Simulation summary

TiNbCo4Al2 [P4/mmm, tetragonal] by OFR2 → density of electronic states g(E) within roughly 0.4 eV on either side of the Fermi level 0.384 states/eV per atom, spin polarization around the Fermi energy 88.85 %, maximum local spin moment 0.860 μB
La4AgAl [P4/mmm, tetragonal] by HSE06 hybrid DFT → density of electronic states g(E) within roughly 0.4 eV on either side of the Fermi level 0.957 states/eV per atom
Ta4Si3GeS4 [I-42m] by TM → density of electronic states g(E) within roughly 0.4 eV on either side of the Fermi level 0.414 states/eV per atom
FePtNi10 [C2/m, monoclinic] by optB86b-vdW → density of electronic states g(E) within roughly 0.4 eV on either side of the Fermi level 1.315 states/eV per atom, spin polarization around the Fermi energy -56.74 %, maximum local spin moment 2.894 μB
PdCu2In [P4/mmm, tetragonal], neutral antisite Cu on the Pd sublattice, periodic cell with 32 atoms by rev-vdW-DF2 → density of electronic states g(E) within roughly 0.4 eV on either side of the Fermi level 0.366 states/eV per atom
Cu2GeS3 [Imm2] by DFT (PBEsol) → density of electronic states g(E) within roughly 0.4 eV on either side of the Fermi level 0.140 states/eV per atom
Ti4GeN3 [P63/mmc], Sn substituting for Ge, 25% Sn by r2SCAN meta-GGA → density of electronic states g(E) within roughly 0.4 eV on either side of the Fermi level 0.460 states/eV per atom
Ag2HgSiSe3Te [Cm] by DFT (PBEsol) → density of electronic states g(E) within roughly 0.4 eV on either side of the Fermi level 0.135 states/eV per atom
Ta4NbTe4 [I4/m, tetragonal] by DFT-LDA → density of electronic states g(E) within roughly 0.4 eV on either side of the Fermi level 0.599 states/eV per atom
Hf4CuZn3 [P4/mmm] by DFT (PBEsol) → density of electronic states g(E) within roughly 0.4 eV on either side of the Fermi level 0.727 states/eV per atom
Zr6CdIn [Pm-3, cubic], 1/1 superlattice by v2-sregTM (remark: doubtful: the average over energy may be far from the value at the Fermi level itself, and can even change the other way) → density of electronic states g(E) within roughly 0.4 eV on either side of the Fermi level 0.985 states/eV per atom
MnCdAl2 [I4/mmm] by MS-B86bl → density of electronic states g(E) within roughly 0.4 eV on either side of the Fermi level 0.332 states/eV per atom, maximum local spin moment 3.024 μB
HfTi2NbN4 [P4mm, tetragonal] by HSEsol → density of electronic states g(E) within roughly 0.4 eV on either side of the Fermi level 0.322 states/eV per atom
La6BiS12 [R-3, rhombohedral] by DFT (PBEsol) (remark: doubtful) → density of electronic states g(E) within roughly 0.4 eV on either side of the Fermi level 0.265 states/eV per atom
ordered Hf0.25Zr0.75P [P3m1, trigonal], neutral P-site vacancy (site 3 of 4), periodic cell with 32 atoms by DFT (PBEsol) → density of electronic states g(E) within roughly 0.4 eV on either side of the Fermi level 0.401 states/eV per atom
Ta3P5 [Cmcm, orthorhombic] by HISS+SOC → density of electronic states g(E) within roughly 0.4 eV on either side of the Fermi level 0.410 states/eV per atom
Sr2Ag4GaSn3 [C222, orthorhombic] by HSE06 hybrid DFT → density of electronic states g(E) within roughly 0.4 eV on either side of the Fermi level 0.415 states/eV per atom
Mn5Os [P1] by DFT (PBEsol) → density of electronic states g(E) within roughly 0.4 eV on either side of the Fermi level 1.275 states/eV per atom
Hf4RhZn [P4/mmm, tetragonal] by r2SCAN+rVV10 → density of electronic states g(E) within roughly 0.4 eV on either side of the Fermi level 0.588 states/eV per atom
Sc2CuGa2 [P4/mbm, tetragonal] by r2SCAN meta-GGA → density of electronic states g(E) within roughly 0.4 eV on either side of the Fermi level 0.591 states/eV per atom
NaLaNiCuAs2 [P-6m2, hexagonal], 2/2 superlattice by AM05 → density of electronic states g(E) within roughly 0.4 eV on either side of the Fermi level 0.525 states/eV per atom
Ca10CuAg [I4/mmm], +2.4% biaxial strain in the (110) plane by SOGGA11 → density of electronic states g(E) within roughly 0.4 eV on either side of the Fermi level 1.087 states/eV per atom, energy difference ΔE with respect to the unstrained lattice 4.321 meV per atom, average in-plane stress (tensile positive) 0.830 GPa
Mg5CdZn4Sn2 [I4/mmm], +2.4% biaxial strain in the (001) plane by r2SCAN meta-GGA → density of electronic states g(E) within roughly 0.4 eV on either side of the Fermi level 0.334 states/eV per atom
La3Ag2NiGa2Sn [Amm2, orthorhombic] by BEEF-vdW → density of electronic states g(E) within roughly 0.4 eV on either side of the Fermi level 0.737 states/eV per atom
Fe2AlGe [Fm-3m], Co substituting for Fe, 1 in 16 by r2SCAN meta-GGA (remark: doubtful: the cells may be in different spin or electronic states, so their differences needn't come from the stated change) → density of electronic states g(E) within roughly 0.4 eV on either side of the Fermi level 0.750 states/eV per atom, spin polarization around the Fermi energy -1.05 %, net magnetic moment of the simulation cell (spin only) 0.191 μB, maximum local spin moment 1.270 μB
NbCrP [P31m, trigonal], Cl incorporated on the P sublattice (next to 6 Cr and 3 Nb), 1 out of 9 by DFT (PBEsol) → density of electronic states g(E) within roughly 0.4 eV on either side of the Fermi level 0.772 states/eV per atom, net magnetic moment of the simulation cell (spin only) 0.000 μB, maximum local spin moment 0.000 μB
La4Pd3Rh [P-1, triclinic], biaxially strained by +2% in the (001) plane by DFT (PBEsol) → density of electronic states g(E) within roughly 0.4 eV on either side of the Fermi level 0.694 states/eV per atom, energy difference ΔE with respect to the unstrained lattice 4.938 meV per atom, average in-plane stress (tensile positive) 1.627 GPa
Zr3RhNiAuZn3 [P3, trigonal] by r2SCAN+rVV10 → density of electronic states g(E) within roughly 0.4 eV on either side of the Fermi level 0.612 states/eV per atom
BaNiPdGa [P21/m, monoclinic], 2/2 superlattice by r2SCAN meta-GGA → density of electronic states g(E) within roughly 0.4 eV on either side of the Fermi level 0.530 states/eV per atom
Sc4Cu2ZnAl [R-3m] by HISS → density of electronic states g(E) within roughly 0.4 eV on either side of the Fermi level 0.476 states/eV per atom
ordered Hf0.75Zr0.25S1.75Te0.25 [P3m1, trigonal], P incorporated on the S sublattice (site 4 of 7), 1 out of 28 by r2SCAN+D3(BJ) → density of electronic states g(E) within roughly 0.4 eV on either side of the Fermi level 0.158 states/eV per atom
Ti2TaMoNb2C6 [C2, monoclinic], biaxially strained by -1.5% in the (001) plane by vdW-DF3-opt2 → density of electronic states g(E) within roughly 0.4 eV on either side of the Fermi level 0.342 states/eV per atom